SevenNet-l3i5 (machine-learned potential) gives GaAl$_3$Sb$_3$As (Pmm2) (+1.5% equibiaxial strain in (100), other strain components zero) an energy relative to the unstrained cell of 4.633 meV/atom and a mean in-plane stress, positive in tension of 1.656 GPa.

PBEsol predicts that Si$_2$N$_2$O (disilicon dinitride oxide) (Cmc2$_1$) (+2.25% shear deformation between [001] and [100]) has an energy relative to the unstrained cell of 1.093 meV/atom and a shear stress of 1.293 GPa.

GFN1-xTB (tight binding) predicts that Ge3Si (P3m1) (-2% biaxial strain in the (0001) plane) has an energy relative to the unstrained cell of 9.716 meV/atom and a mean in-plane stress, positive in tension of -3.374 GPa.

CHGNet 0.3.0 (machine-learned potential) predicts that CrB-type scandium monosilicide (-2% axial strain in the [010] direction) has an energy relative to the unstrained cell of 2.008 meV/atom and a uniaxial stress, positive in tension of -1.465 GPa.

PET-OMat-S (machine-learned potential) gives Al$_4$P$_3$As (Amm2) (-1.5% biaxial strain parallel to (010)) an energy relative to the unstrained cell of 5.015 meV/atom and a mean in-plane stress, positive in tension of -2.494 GPa.

MACE-MPA-0 (machine-learned potential) predicts that CdZn7O8 (P3m1) (+2% biaxial strain in the (11-20) plane) has an energy relative to the unstrained cell of 5.573 meV/atom and a mean in-plane stress, positive in tension of 3.503 GPa.

HSE06 predicts that 2H-barium nickelate (+2% biaxial strain parallel to (0001)) (remark: doubtful: two programs disagree under PBEsol) has an energy relative to the unstrained cell of 6.425 meV/atom.

PBEsol+D3(BJ) predicts that AlSiP (P3m1) (-1.5% biaxial strain in the (0001) plane) has an energy relative to the unstrained cell of 5.771 meV/atom and a mean in-plane stress, positive in tension of -3.098 GPa.